{"compound": "SrCaCu2H6", "space_group": "C2/c", "method": "r2SCAN", "r2SCAN band gap without spin-orbit coupling [eV]": 1.13}
{"compound": "PdSnS4", "space_group": "P2/m", "method": "r2SCAN+rVV10", "exfoliation energy (E_exf) [meV/Å^2]": 20.0, "exfoliation energy E_exf [meV per atom]": 74, "exfoliation energy relative to a lower-energy bulk stacking [meV/Å^2]": 21.3}
{"compound": "Ba4GeS5", "space_group": "I4", "system": "at 2 GPa", "method": "MACE-MPA-0 (machine-learned potential)", "atomic volume [Å³/atom]": 30.4}
{"compound": "ordered Mo0.25W0.75O3", "space_group": "Pm, monoclinic", "system": "+0.8% equibiaxial strain in (001)", "method": "PBEsol", "lowest optical-branch frequency at the BZ center (negative for an imaginary mode) [cm⁻¹]": -164.3}